formula; space group; system; method; remark; result
triclinic Pb6B10O21; P-1; B_i; HSE06; further charges may be stable; "transition level below conduction band (+3/+1) 1.70 eV; transition level below conduction band (+1/0) 1.08 eV"
orthorhombic Nb2Bi2SrO9; -; Sr_Bi; HSE06; -; transition level below conduction band (+1/-1) 2.76 eV
rhombohedral In2C3N6; R-3c; N_i; r2SCAN with HSE06 band edges; further charges may be stable; "transition level below conduction band (+3/+2) 3.01 eV; transition level above valence band (+2/+1) 0.84 eV; transition level below conduction band (+2/+1) 2.53 eV; transition level above valence band (+1/0) 0.93 eV; transition level below conduction band (+1/0) 2.44 eV"
tetragonal Cu2BaO2; I41/amd; La_Ba; r2SCAN with HSE06 band edges; further charges may be stable; transition level below conduction band (+1/0) 0.02 eV
tetragonal NbRbO3; P4mm; Ba_Rb; r2SCAN with HSE06 band edges; further charges may be stable; transition level below conduction band (+1/0) 0.01 eV
monoclinic Sc3YO6; P21/m; N_O, Wyckoff position 2e at (0.92, 0.25, 0.59); r2SCAN with HSE06 band edges; -; "transition level below conduction band (+3/+2) 3.98 eV; transition level above valence band (+2/+1) 0.96 eV; transition level below conduction band (+2/+1) 3.31 eV; transition level above valence band (+1/0) 1.60 eV; transition level below conduction band (+1/0) 2.67 eV"
monoclinic MgTi2O10P2; P21/c; O_i; r2SCAN with HSE06 band edges; -; "transition level below conduction band (+2/+1) 4.01 eV; transition level above valence band (+1/0) 1.97 eV; transition level below conduction band (+1/0) 3.10 eV; transition level above valence band (0/-2) 3.19 eV; transition level below conduction band (0/-2) 1.87 eV"